Calculated properties

Q: What does r2SCAN and HSE06 give for F6 Na2 Nb1 in P42/mnm (remark: has imaginary modes)?
A: The electronic dielectric constant is 1.99, the refractive index is 1.41, the n_max − n_min is 0.016, the below-gap reflectance is 0.029, the electronic polarizability is 7.58 Å³ per formula unit and the frequency of the highest polar LO mode is 617 1/cm.

Q: What does HSE give for B1 F1 O1 in Cm?
A: The electronic dielectric constant is 2.06, the refractive index is 1.44, the n_max − n_min is 0.202, the below-gap reflectance is 0.032 and the electronic polarizability is 2.06 Å³ per formula unit.

Q: What does HSE give for Cu1 F6 Si1 in P-1?
A: The electronic dielectric constant is 2.12, the refractive index is 1.45, the n_max − n_min is 0.047, the below-gap reflectance is 0.034 and the electronic polarizability is 5.65 Å³ per formula unit.

Task: estimate the HSE result for Ag6 F8 Mg1 in R-3.
Answer: electronic dielectric constant 3.14, refractive index 1.77, n_max − n_min 0.049, below-gap reflectance 0.078 and electronic polarizability 20.2 Å³ per formula unit

Task: estimate the r²SCAN result for SrCa3O4 in Pm-3m.
Answer: electronic dielectric constant 3.53, ε_ionic 14.7, refractive index 1.88, n_max − n_min 0.000, below-gap reflectance 0.093 and electronic polarizability 12.9 Å³ per formula unit

Task: estimate the HSE result for F2 O4 Rb1 S1 Sb1 in Pna21.
Answer: electronic dielectric constant 2.59, refractive index 1.61, n_max − n_min 0.092, below-gap reflectance 0.054 and electronic polarizability 12.0 Å³ per formula unit

Task: estimate the HSE result for As1 Ca6 P1 Sb2 in P21/c.
Answer: electronic dielectric constant 7.61, refractive index 2.76, n_max − n_min 0.050, below-gap reflectance 0.219 and electronic polarizability 50.8 Å³ per formula unit

Q: What does HSE06, on the structure from r2SCAN give for O11 Sr4 V4 in C2?
A: The electronic dielectric constant is 4.47.

Q: What does r²SCAN give for BaCu2Se2 in Pnma?
A: The electronic dielectric constant is 8.97, the ε_ionic is 7.74, the refractive index is 2.99, the n_max − n_min is 0.210, the below-gap reflectance is 0.249 and the electronic polarizability is 18.8 Å³ per formula unit.

Task: estimate the r2SCAN+U and HSE06 result for Ba1 F6 W1 in C2/m (remark: has imaginary modes).
Answer: electronic dielectric constant 2.40, refractive index 1.55, n_max − n_min 0.045, below-gap reflectance 0.046, electronic polarizability 9.16 Å³ per formula unit and frequency of the highest polar LO mode 601 1/cm

Q: What does r²SCAN give for Cl1 Dy1 O4 W1 in C2/m?
A: The electronic dielectric constant is 3.37, the ε_ionic is 5.13, the refractive index is 1.84, the n_max − n_min is 0.097, the below-gap reflectance is 0.087 and the electronic polarizability is 12.8 Å³ per formula unit.

Task: estimate the HSEsol result for Al1 In1 P2 in Pna21.
Answer: electronic dielectric constant 8.14, min ω_opt(Γ) 65 1/cm and maximum zone-center phonon frequency with LO-TO splitting 476 1/cm

Q: What does r2SCAN+U and HSE06 give for alpha-SrCr2O4?
A: The electronic dielectric constant is 3.94, the ε_ionic is 5.62, the refractive index is 1.98, the n_max − n_min is 0.190, the below-gap reflectance is 0.109 and the electronic polarizability is 10.4 Å³ per formula unit.

Q: What does HSE give for Cu1 S7 Sm3 Sn1 in P63?
A: The electronic dielectric constant is 6.63, the refractive index is 2.58, the n_max − n_min is 0.031, the below-gap reflectance is 0.194 and the electronic polarizability is 41.5 Å³ per formula unit.

Q: What does HSE give for MgZn7O8 in P3m1?
A: The electronic dielectric constant is 3.61, the refractive index is 1.90, the n_max − n_min is 0.008, the below-gap reflectance is 0.096 and the electronic polarizability is 21.0 Å³ per formula unit.

Task: estimate the r2SCAN and r2SCAN+rVV10 result for BaSnF4 in P4/nmm.
Answer: electronic dielectric constant 3.10, ε_ionic 21.5, refractive index 1.76, n_max − n_min 0.109, below-gap reflectance 0.076 and electronic polarizability 9.86 Å³ per formula unit

Task: estimate the r²SCAN result for Nd3Sb5O12 in I-43m.
Answer: electronic dielectric constant 4.54, ε_ionic 15.0, refractive index 2.13, n_max − n_min 0.000, below-gap reflectance 0.130 and electronic polarizability 43.5 Å³ per formula unit

Task: estimate the r2SCAN and HSE06 result for SrAgF4 in C2/m.
Answer: electronic dielectric constant 2.51, ε_ionic 3.79, refractive index 1.58, n_max − n_min 0.214, below-gap reflectance 0.051 and electronic polarizability 7.41 Å³ per formula unit

Task: estimate the HSE result for F13 In1 Sb4 in I-4.
Answer: electronic dielectric constant 2.77, refractive index 1.66, n_max − n_min 0.029, below-gap reflectance 0.062 and electronic polarizability 26.4 Å³ per formula unit

Task: estimate the HSE result for Ag1 Al1 Ge1 Te4 in I-4.
Answer: electronic dielectric constant 9.16, refractive index 3.03, n_max − n_min 0.047, below-gap reflectance 0.253 and electronic polarizability 37.8 Å³ per formula unit

Q: What does HSE give for Ge1 Ir1 O6 Sr1 in P-31c?
A: The electronic dielectric constant is 4.93, the refractive index is 2.22, the n_max − n_min is 0.520, the below-gap reflectance is 0.144 and the electronic polarizability is 16.4 Å³ per formula unit.

Q: What does HSE give for SrMnPtO6 in P312?
A: The electronic dielectric constant is 8.56, the refractive index is 2.93, the n_max − n_min is 1.344, the below-gap reflectance is 0.241 and the electronic polarizability is 20.5 Å³ per formula unit.

Task: estimate the HSE result for BaTeF6 in Fdd2.
Answer: electronic dielectric constant 2.38, refractive index 1.54, n_max − n_min 0.023, below-gap reflectance 0.045 and electronic polarizability 9.69 Å³ per formula unit

Task: estimate the HSEsol result for Br4 Cl2 Se1 Tl2 in I4/mmm.
Answer: electronic dielectric constant 5.11, min ω_opt(Γ) -26 1/cm and maximum zone-center phonon frequency with LO-TO splitting 309 1/cm

Q: What does r²SCAN give for cubic NdAlO3?
A: The electronic dielectric constant is 4.39, the ε_ionic is 41.8, the refractive index is 2.10, the n_max − n_min is 0.000, the below-gap reflectance is 0.125 and the electronic polarizability is 6.66 Å³ per formula unit.

Task: estimate the r2SCAN and r2SCAN+rVV10 result for K2 Pd3 Se4 in Fddd.
Answer: electronic dielectric constant 7.82, ε_ionic 3.58, refractive index 2.80, n_max − n_min 0.267, below-gap reflectance 0.224 and electronic polarizability 37.0 Å³ per formula unit

Task: estimate the r²SCAN result for F4 K1 Sb1 in Pmmn.
Answer: electronic dielectric constant 2.37, ε_ionic 6.62, refractive index 1.54, n_max − n_min 0.014, below-gap reflectance 0.045 and electronic polarizability 7.92 Å³ per formula unit

Task: estimate the HSE result for Ag1 Se1 Tl1 in Pnma.
Answer: electronic dielectric constant 12.1, refractive index 3.48, n_max − n_min 0.226, below-gap reflectance 0.306 and electronic polarizability 14.0 Å³ per formula unit

Task: estimate the r²SCAN result for H26 Mg7 Sr6 in C2/m (remark: has imaginary modes).
Answer: electronic dielectric constant 3.95, refractive index 1.99, n_max − n_min 0.019, below-gap reflectance 0.109, electronic polarizability 54.6 Å³ per formula unit and frequency of the highest polar LO mode 1421 1/cm

Task: estimate the r²SCAN result for Ag4InF7 in P-1.
Answer: electronic dielectric constant 3.48, ε_ionic 17.6, refractive index 1.86, n_max − n_min 0.102, below-gap reflectance 0.091 and electronic polarizability 18.7 Å³ per formula unit

Task: estimate the r²SCAN result for Fe1 Ni1 Sb2 Ti2 in R3m.
Answer: electronic dielectric constant 20.4, ε_ionic 11.0, refractive index 4.51, n_max − n_min 0.035, below-gap reflectance 0.406 and electronic polarizability 21.0 Å³ per formula unit

Q: What does revPBE give for F4 Gd1 Li1 in I41/a?
A: The electronic dielectric constant is 2.37.